Calculated properties

PET-MAD-S 1.6+D3(BJ) (machine-learned potential) predicts that CF5NS2 (space group P-1) has a conventional cell volume (18 atoms) of 262.3 Å³ and a volume per atom of 14.57 Å³.